DFT results

PBEsol, with HSE06's band energies gives Be₂TeS (I4̄2d) a momentum relaxation time τ_m for holes of 94 fs, a c-axis hole mobility (tetragonal, trigonal or hexagonal crystal) of 270 cm2/V·s, a hole mobility μ_h along the most favorable axis, calculated with full matrix elements of 270 cm2/V·s, a p-type Seebeck coefficient magnitude predicted by that model for 10¹⁸ carriers/cm³ of 400 uV/K, a HSE06 valence-band density-of-states mass of 0.68 mₑ and a basal-plane electron mobility (tetragonal, trigonal or hexagonal crystal) of 650 cm2/V·s.